Task: estimate the DFT (LDA) result for ordered InAs0.25Sb0.75 (Pmm2).
Answer: lowest optical phonon at the zone centre (negative if imaginary) 37.58 cm⁻¹

Task: estimate the DFT-HSE06 result for the (001) facet of MgNi4As2 (P4_2/mnm) (3.7 Å slab).
Answer: density of states within about 0.2 eV of the Fermi level 0.528 states/eV per atom

Q: What does DFT-r2SCAN give for MoNiPt (Imm2)?
A: The interband ε2 (3 eV) is 30 and the interband ε2 (5 eV) is 8.7.

Q: What does r2SCAN+U+rVV10 give for Mn3PdO8 (R-3m) (at T = 600 K)?
A: The median free path (heat carriers) is 43 nm, the median speed (heat carriers) is 4.4 km/s and the median lifetime (heat carriers) is 8.9 ps.

Task: estimate the DFT-r2SCAN result for CaMgPd2In4 (Amm2).
Answer: absorption of a small sphere in water (400 to 700 nm) 17 μm²/μm³ and absorption of a small sphere in water (700 to 1350 nm) 4.5 μm²/μm³

Q: What does DFT-r2SCAN give for Ba3FeTiN4 (Pnna) (remark: the magnetic order is undecided)?
A: The largest atomic moment is 3.12 μB, the magnetisation is 0.28 T and the lead of parallel spins over the best other order is 0.0 meV per magnetic atom.

Q: What does DFT-r2SCAN give for a single In ↔ Sc site swap in Cu3Au-type Sc3In (charge: 0)?
A: The energy to exchange two nearby atoms is 1.90 eV.

Task: estimate the r2SCAN+rVV10 result for the (010) facet of Ba3ScBi3 (P2_1/c) (Bi termination above Ba, half a layer of Ba, half a layer of Ba and ScBi2).
Answer: surface energy 0.69 J/m2

Q: What does r2SCAN+U give for La4Co3CrO12 (P-1)?
A: The elastic constant (C44) is 101 GPa, the elastic constant (C55) is 76.1 GPa, the elastic constant (C66) is 88.0 GPa, the elastic constant (C14) is 1.7 GPa, the elastic constant (C15) is 9.2 GPa and the elastic constant (C16) is -0.2 GPa.

Task: estimate the DFT-r2SCAN result for Zr6CBi (R-3).
Answer: resistivity times mean free path along worst axis 35.9 ×10⁻¹⁶ Ω m²

Q: What does DFT-r2SCAN give for Sr2PdGa3 (Pmm2)?
A: The mean Bader basin volume (Sr) is 20.4 Å³, the mean Bader basin volume (Pd) is 29.9 Å³ and the mean Bader basin volume (Ga) is 26.8 Å³.

Q: What does DFT-r2SCAN give for UHO (F-43m)?
A: The states at the Fermi level per eV per atom of its element (U 6d) is 0.14, the states at the Fermi level per eV per atom of its element (U 5f) is 1.25, the states at the Fermi level per eV per atom of its element (O 2p) is 0.045 and the states at the Fermi level per eV per atom of its element (H 1s) is 0.007.